With MEAM (force field), we obtain for L12 CrNi3 (-1% uniaxial strain parallel to [001]) (remark: without LO-TO splitting) a highest optical phonon frequency at Γ of 280 1/cm. Calculations on Ir3Ti4 (No. 2) with PBEsol (remark: without LO-TO splitting) yield a highest optical phonon frequency at Γ of 317 1/cm. Calculations on Ga2MoVZr2 (No. 115) with r2SCAN (remark: without LO-TO splitting) yield a highest optical phonon frequency at Γ of 268 1/cm. Calculations on AgTeTl (No. 62) with r²SCAN+rVV10 (remark: without LO-TO splitting) yield a highest optical phonon frequency at Γ of 137 1/cm.